1. YbHg3 in P63/mmc: r2SCAN (remark: metallic, and in good metals electrons carry most of the heat) Pugh ratio (K/G) 3.91, compressional wave velocity 2.24 km/s, transverse acoustic velocity 0.98 km/s, average speed of sound 1.11 km/s, θD 114 K, κ_min 0.28 W/(m K)
2. Ti2Co2Pt2ZnAl in P-4m2: r2SCAN (remark: metallic, and in good metals electrons carry most of the heat) Pugh ratio (K/G) 2.25, compressional wave velocity 5.34 km/s, transverse acoustic velocity 2.82 km/s, average speed of sound 3.15 km/s, θD 391 K, κ_min 1.1 W/(m K)
3. Mg31NiO32 in Pm-3m: r2SCAN+U Pugh ratio (K/G) 1.25, compressional wave velocity 9.69 km/s, transverse acoustic velocity 6.03 km/s, average speed of sound 6.64 km/s, θD 941 K, κ_min 2.7 W/(m K)
4. CaInMoF6 in P-31c: r2SCAN+U Pugh ratio (K/G) 3.13, compressional wave velocity 3.38 km/s, transverse acoustic velocity 1.60 km/s, average speed of sound 1.80 km/s, θD 203 K, κ_min 0.52 W/(m K)
5. ScPt2Si in Cmcm: r2SCAN (remark: metallic, and in good metals electrons carry most of the heat) Pugh ratio (K/G) 2.42, compressional wave velocity 4.92 km/s, transverse acoustic velocity 2.54 km/s, average speed of sound 2.84 km/s, θD 337 K, κ_min 0.88 W/(m K)
6. Cu2As4S3Cl2 in P21/m: r2SCAN+rVV10 Pugh ratio (K/G) 1.89, compressional wave velocity 3.24 km/s, transverse acoustic velocity 1.81 km/s, average speed of sound 2.01 km/s, θD 213 K, κ_min 0.48 W/(m K)
7. Mg4Ni5Sn6 in R3m: r2SCAN (remark: metallic, and in good metals electrons carry most of the heat) Pugh ratio (K/G) 2.05, compressional wave velocity 4.75 km/s, transverse acoustic velocity 2.58 km/s, average speed of sound 2.88 km/s, θD 323 K, κ_min 0.78 W/(m K)
8. BiCuSnS4 in Imma: r2SCAN Pugh ratio (K/G) 2.49, compressional wave velocity 4.37 km/s, transverse acoustic velocity 2.23 km/s, average speed of sound 2.50 km/s, θD 263 K, κ_min 0.62 W/(m K)